## InGa3B4O12 (P2_1/c)
r2SCAN+rVV10 results
mass per unit volume: 5.17 g/cm^3
energy relative to competing phases: 15 meV per atom
crystal binding energy relative to isolated atoms: 5.93 eV atom⁻¹

## Ni9NbSc2 (P6_3/mmc)
r²SCAN results
mass per unit volume: 8.05 g/cm^3
energy relative to competing phases: -1 meV per atom
crystal binding energy relative to isolated atoms: 5.06 eV atom⁻¹
DOS at the Fermi level: 0.51 per eV per atom

## CrOF (Cmcm)
r2SCAN+U+rVV10 results
remark: elastically unstable
mass per unit volume: 3.83 g/cm^3

## Al4YCd (Immm)
GGA-PBEsol results
mass per unit volume: 4.402 g/cm^3
mean distance to the closest neighbouring atom: 2.778 angstrom
unit-cell parameter a: 4.437 angstrom
lattice constant b: 6.146 angstrom
lattice constant c: 8.556 angstrom
average distance from the Cd site to its 14 nearest neighbors: 3.103 angstrom

## MnIBr3 (P2/c)
r2SCAN+U+rVV10 results
mass per unit volume: 3.64 g/cm^3
energy relative to competing phases: 171 meV per atom

## Nb2TiSr2Tl2O10 (I4/mmm)
GGA-PBEsol results
mass per unit volume: 6.84 g/cm^3
energy relative to competing phases: 2 meV per atom

## Zn3Au4AgSr2 (P-4m2)
r²SCAN results
mass per unit volume: 9.68 g/cm^3

## Y2S3 (R-3c)
r²SCAN results
mass per unit volume: 3.58 g/cm^3
crystal binding energy relative to isolated atoms: 5.81 eV atom⁻¹
expt.: Y2S3 (P21/m): cohesive energy 5.91 eV per atom (heats of formation); Y2S3 (monoclinic, P21/m): density 3.87 g/cm³ (theoretical density)

## a-Si0.68Al0.32O1.84
r2SCAN+rVV10 results
remark: a learned potential made the glass
mass density ρ_m: 2.326 g/cm^3
Young's modulus of elasticity: 75.337 GPa
average cation coordination: 4.028
avg. bond length: 1.665 angstrom
E_form: -2.993 eV atom⁻¹

## In4RhCo3 (Im-3m)
r²SCAN results
mass per unit volume: 9.65 g/cm^3
energy relative to competing phases: 188 meV per atom
crystal binding energy relative to isolated atoms: 3.66 eV atom⁻¹
DOS at the Fermi level: 0.36 per eV per atom

## PtGeSe (Pca2_1)
r2SCAN+rVV10 results
mass per unit volume: 10.45 g/cm^3
energy relative to competing phases: -201 meV per atom
crystal binding energy relative to isolated atoms: 4.92 eV atom⁻¹
expt.: density 10.52 g/cm³ (orthorhombic, X-ray density)

## LiAsTeO6 (P-31c)
r²SCAN results
mass per unit volume: 5.05 g/cm^3
energy relative to competing phases: -7 meV per atom
crystal binding energy relative to isolated atoms: 4.01 eV atom⁻¹